crystal; symmetry; method; remark; result
Ge2SSe; Cm; PET-MAD-S 1.6 (machine-learned potential); doubtful: it relaxed to a cell whose proportions differ from the given one's by over 8%; "unit-cell volume 179.8 Å³; number of formula units Z 2"
Au2SnSb; R-3m; r2SCAN meta-GGA; -; unit-cell volume (hexagonal axes, 12 atoms) 277.3 Å³
Pb5S2I6; C2/m; LAK; -; unit-cell volume (Z = 2) 1035 Å³
PdCuO2; R-3m; r2SCAN meta-GGA; -; unit-cell volume (hexagonal axes, Z = 3) 133.0 Å³
HfOsP; P-62m; r2SCAN meta-GGA; -; unit-cell volume (9 atoms) 135.3 Å³
BaTiV2O8; P-3m1; r2SCAN meta-GGA; -; unit-cell volume (Z = 1) 187.3 Å³
SrLaFeMoO6; P2_1; r2SCAN meta-GGA; -; "unit-cell volume 249.0 Å³; number of formula units Z 2"
NpI3; P6_3/m; DFT (PBEsol); not the ground state; "unit-cell volume 286.6 Å³; number of formula units Z 2"
LiRhSe2; P-3m1; r2SCAN meta-GGA; -; "unit-cell volume 71.91 Å³; number of atoms in the cell 4"
In2Ga3AlSb5As; Cm; MACE-MPA-0+D3(BJ) (machine-learned potential); -; unit-cell volume (Z = 2) 709.7 Å³
Y2Zn2Cu; C2/m; HSE06 hybrid DFT; -; unit-cell volume (Z = 4) 421.8 Å³
La2ScInN; P4/mmm; DFT (PBEsol); -; unit-cell volume (Z = 1) 116.5 Å³
Ca2PdBi2; C2/m; r²SCAN+rVV10; -; "unit-cell volume 544.2 Å³; number of formula units Z 4"
K2V7O11; C2; r²SCAN+U; -; "unit-cell volume (Z = 2) 473.6 Å³; volume per atom 11.84 Å³"